PbCdSn2Se4 (Pmmm) by N12-SX → volume 26.6 Å³ per atom
Ca2NiWO6 (P21/c), at 300 K by r²SCAN+U → frequency below which heat is carried in 100 nm grains (50%) 81 cm-1, frequency below which heat is carried in 100 nm grains (90%) 250 cm-1
LaAsTe (P4/nmm, no. 129) by r²SCAN+rVV10 → absorption of a small sphere in water (400 to 700 nm) 18 μm²/μm³, absorption of a small sphere in water (700 to 1350 nm) 9.2 μm²/μm³
Mg30TiVO32 (P4/mmm) by r²SCAN+U → quadrupole coupling size (V) 1.67 MHz, highest NQR line (V) 0.358 MHz
Hf4N3S (P6_3/mmc, no. 194) by r2SCAN → mean Bader basin volume (Hf) 11.8 Å³, mean Bader basin volume (N) 12.2 Å³, mean Bader basin volume (S) 19.3 Å³
Fe2ScSbS5 (P-1, no. 2) by r²SCAN+rVV10 → volume 22.0 Å³ per atom
Y5Pt2In (I4/mcm) by r2SCAN → states at Fermi level with spin-orbit coupling 0.96 per eV per atom
Li-Zr-Rh-Pb compound LiZrRhPb (F-43m, no. 216) by PBEsol → electron effective mass 2.68 electron masses